DFT results

Formula	Symmetry	Theory	σ_abs/V for a small spherical nanoparticle in water at λ = 400–700 nm [μm²/μm³]	σ_abs/V for a small spherical nanoparticle in water at λ = 700–1350 nm [μm²/μm³]
ScHfAl	I4mm	r2SCAN meta-GGA	16	4.9
L12 Pd3Au	-	r2SCAN meta-GGA	19	3.9
ZrPt2Au	I-4m2	r2SCAN meta-GGA	6.7	3.4
MgPt2Zn3Si2	P3m1	r2SCAN meta-GGA	12	5.8